First-principles data

r2SCAN+rVV10 run on Dy9H11S8 [R-3m, rhombohedral] (remark: 4f moments left out) finished: magnetic moment = 0.0 Bohr magnetons per atom
HSE run on amorphous SiN1.333, point defect Pd_Si, mean over sites (remark: this method failed its lab check in oxides; a learned potential made the glass; the carrier often lies away from the defect) finished: (0/+) CTL above the VBM = 0.47 eV, (0/+) CTL below the CBM = 3.74 eV
r²SCAN run on Hf2SnC MAX phase [P6_3/mmc, hexagonal] finished: density ρ = 11.70 g/cm³, energy above the convex hull of competing phases = -25 meV per atom, cohesive energy = 6.77 eV per atom, density of states at the Fermi level = 0.37 per eV per atom [lab value: density = 11.8 g/cm³ (theoretical density from lattice parameters)]
r2SCAN+rVV10 run on BaPdSb [P6_3/mmc, hexagonal] finished: electric field gradient (EFG) Vzz at barium nuclei = -5.66 ×10²¹ V/m², Ba quadrupolar asymmetry parameter ηQ = 0.00, modulus of the barium nuclear quadrupole coupling e²Qq/h = 32.3 MHz, Ba NQR frequency ν_NQR (highest line) = 16.2 MHz, electric field gradient (EFG) Vzz at palladium nuclei = 3.86 ×10²¹ V/m², Pd quadrupolar asymmetry parameter ηQ = 0.00
GGA-PBEsol run on YbMn2Sb2 [P-3m1, trigonal] (remark: not the ground state) finished: lowest Γ-point phonon frequency excluding acoustic modes (imaginary reported as negative) = 71.62 1/cm
r2SCAN+rVV10 run on MgO (001) covered by Cu (001) (remark: this method failed a lab check: a work of adhesion's change between two substrates) finished: interfacial cleavage energy = 0.76 J m⁻², W_adh (upper limit 2 × metal surface energy) = 0.76 J m⁻², contact angle θ = 128 deg [lab value: Cu on MgO: work of adhesion = 1.92 J/m² ((100) face, 298 K, solid Cu film, assumes film roughness factor 1.14, adsorption calorimetry)]
r2SCAN+rVV10 run on BiSeAt [P3m1, trigonal] finished: electron band mass = 0.55 mₑ
r²SCAN run on GeSi2S6 [C2/c, monoclinic] finished: low-frequency dielectric constant = 8
r2SCAN+U run on heterosite FePO4 finished: energy above hull (E_hull) = 0.0 meV per atom, density ρ = 3.64 g/cm³ [lab value: density = 3.75 g/cm³ (η, crystal structure)]
r2SCAN+rVV10 run on Fr2Li3At5 [C2/m, monoclinic] finished: mean atomic volume = 42 Å³/atom
r²SCAN run on YCuP [P-6m2, hexagonal] finished: mean atomic volume = 18 Å³/atom
r²SCAN run on YFeCoGe2 [I-4m2] finished: germanium 4s occupation number per atom = 1.4, mean energy of the filled germanium 4s states measured from the Fermi level = -9.53 eV, germanium 4p occupation number per atom = 3.2, mean energy of the filled germanium 4p states measured from the Fermi level = -3.58 eV